First-principles data

Q: What does DFT (r2SCAN) give for BaFeO3 (I4/mmm)?
A: The net moment per formula unit is 4.0 μB.

Task: estimate the r2SCAN+rVV10 result for AgInO(AsO4) (P2_1/c).
Answer: total magnetic moment 0.00 μB/formula unit

Q: What does r2SCAN+rVV10 give for CaSb2 (C2/m)?
A: The net moment per formula unit is 0.00 μB.

Q: What does DFT (r2SCAN) give for FeCo3P4O16 (Pm)?
A: The total spin moment per formula unit is 1.01 μB.

Q: What does DFT (r2SCAN) give for Ba2SrAl2N4 (P-1)?
A: The net magnetic moment per f.u. is 0.00 μB.

Q: What does WC give for NaRhF6 (R-3) (remark: other calculations of this phase find no net moment)?
A: The magnetic moment is 1.99 μB per formula unit.

Q: What does DFT-LDA give for tetragonal SrRuO3 (I4/mcm)?
A: The total spin moment is 1.46 μB/formula unit.

Task: estimate the DFT (r2SCAN) result for KMoTeO6 (P-31c).
Answer: net moment 0.00 μB/formula unit

Q: What does SCAN+rVV10 give for FeGa2S4 (P-42m) (remark: not the ground state)?
A: The magnetic moment is 4.00 μB/formula unit.

Q: What does DFT (PBEsol) give for Hf2TiOs2Pd2 (I4/mmm)?
A: The total magnetic moment is 0.00 μB/formula unit.

Q: What does DFT (r2SCAN) give for AcPd2Cd2 (I4/mmm)?
A: The net moment per formula unit is 0.00 μB.

Task: estimate the DFT (r2SCAN) result for Al8BC5 (R-3m).
Answer: magnetic moment 0.00 μB per formula unit

Task: estimate the r2SCAN+rVV10 result for AlSiTe3 (P-31m).
Answer: magnetic moment 0.00 μB per formula unit

Q: What does r2SCAN+rVV10 give for Na3AsS3 (Pm-3m)?
A: The net moment per formula unit is 0.00 μB.

Q: What does DFT (r2SCAN) give for TiNi2Ga2 (P-3m1)?
A: The net moment is 0.00 μB/formula unit.

Task: estimate the DFT (r2SCAN) result for Lu4Pt3 (P4/mmm).
Answer: net magnetic moment 0.00 μB/formula unit